DFT results

tetragonal Ru2ZnB2 (P4/mbm) / DFT (PBEsol) / unit cell volume 101.1 Å³ / number of atoms in the cell 10
Ca3Ir4Al4 (I-43m) / DFT (r2SCAN) / volume of the unit cell 441.1 Å³ / number of formula units Z 2 / volume per atom 20.05 Å³